Calculated properties

r2SCAN+U predicts that BaMo(BO3)2 (#2) has a vib. entropy (50 K) of 19 J/(mol K), a vib. entropy (100 K) of 56 J/(mol K), a vib. entropy (200 K) of 127 J/(mol K), a vib. entropy (298 K) of 185 J/(mol K), a vib. entropy (600 K) of 317 J/(mol K) and a vib. entropy (1000 K) of 432 J/(mol K).
DFT-r2SCAN predicts that Sc6NiRh5 (#71) has an E_hull of 12 meV per atom, a crystal binding energy relative to isolated atoms of 5.63 eV atom⁻¹, a density of states at the Fermi level of 0.50 per eV per atom, a bare electronic specific heat coefficient γ of 14.0 mJ/(mol K²) and a D_calc of 7.11 g cm⁻³.